Task: estimate the r2SCAN result for TaRhSn (space group F-43m) (600 K).
Answer: frequency ω at which the normalized cumulative κL reaches 50% 71 cm-1 and frequency ω at which the normalized cumulative κL reaches 90% 151 cm-1

Task: estimate the r²SCAN+rVV10 result for Si3Te4 (space group R-3m) (remark: doubtful).
Answer: DOS within ~0.2 eV of EF 0.390 states/eV per atom

Q: What does r2SCAN give for V3Ni2Ir3 (space group Immm)?
A: The magnetic moment per atom is 0.00 μB per atom.

Q: What does r²SCAN+D3(BJ) give for a sheet of SiSe (space group Cmc21) (2 layers)?
A: The energy of cleavage is 0.29 J/m2.